First-principles data

tetragonal CaO3Ti / GGA-PBE / conventional cell volume 229.8 Å³ / number of atoms in the cell 20
Sr2GaRuO6 in P4/mcc / r²SCAN / conventional cell volume 238.0 Å³ / number of atoms in the cell 20
trigonal Ge2Te3 in P-31m / rev-vdW-DF2 / volume of the unit cell 294.2 Å³ / number of atoms in the cell 10
orthorhombic AlAs2B2Sb in Imm2 / GGA-PBEsol / volume of the conventional unit cell 211.5 Å³ / number of atoms in the cell 12
HfSnO4 in I-4m2 / r²SCAN / conventional cell volume (12 atoms) 166.6 Å³
monoclinic As3MgP in Pc / TPSS / unit cell volume (Z = 2) 227.2 Å³
MgGaAsS in R3m / r2SCAN+rVV10 / unit cell volume (hexagonal axes) 272.8 Å³ / number of formula units Z 3 / volume per atom 22.73 Å³
cubic I4Si in Pa-3 / r2SCANh / cell volume 1866 Å³ / number of formula units Z 8 / volume per atom 46.66 Å³
tetragonal Ta-Ru-Al compound TaRu2Al in P4/mmm / MACE-MPA-0 (machine-learned potential) / unit cell volume (Z = 1) 59.36 Å³
Mg2HfAs in P4/nmm / r2SCAN+rVV10 / volume of the unit cell (Z = 2) 167.3 Å³
RbScSiO4 in P63 / r²SCAN / unit cell volume (Z = 2) 243.2 Å³
monoclinic niobium molybdenum sulfide NbMoS4 in Cm / r2SCAN+D3(BJ) / cell volume (12 atoms) 221.1 Å³
monoclinic Cu2Ga2STe3 in C2 / r2SCAN+rVV10+SOC / unit cell volume 392.9 Å³ / number of formula units Z 2
trigonal ordered Sn1.5Ge0.5C in P3m1 / GGA-PBEsol / unit cell volume (12 atoms) 234.5 Å³
hexagonal Zr-Hg-Zn compound ZrHgZn in P6_3/mmc / r²SCAN / unit cell volume (Z = 2) 113.9 Å³
orthorhombic lead carbide Pb2C in Imma / GGA-PBEsol / cell volume 287.5 Å³ / number of atoms in the cell 12
Ca6Cr2O in Fm-3m / PET-OMat-S (machine-learned potential) (remark: not the ground state) / unit cell volume 1040 Å³ / number of atoms in the cell 36
HfFe5P3 in P21/m / r²SCAN / cell volume V 214.6 Å³ / number of formula units Z 2
rhombohedral nickel indium tin oxide NiIn2SnO6 in R3 / r2SCAN+U / volume of the unit cell (hexagonal axes) 356.7 Å³ / number of formula units Z 3 / volume per atom 11.89 Å³
CsRbH2Se2 in P1 / MACE-MPA-0 (machine-learned potential) (remark: doubtful: it relaxed to a cell whose proportions differ from the given one's by over 8%) / unit cell volume (6 atoms) 188.5 Å³ / volume per atom 31.42 Å³
monoclinic As2Sc4Se3 in C2/m / HSE / unit cell volume (Z = 2) 417.3 Å³ / volume per atom 23.18 Å³
hexagonal yttrium iridium boride Y2Ir9B6 in P6/mmm / r²SCAN / conventional cell volume (Z = 1) 234.3 Å³
monoclinic Zn-In compound ZnIn in C2/m / GGA-PBE / unit-cell volume (4 atoms) 86.42 Å³
tetragonal zirconium chromium nitride ZrCrN2 in P4/mmm / GGA-PBEsol / unit cell volume 42.17 Å³ / number of formula units Z 1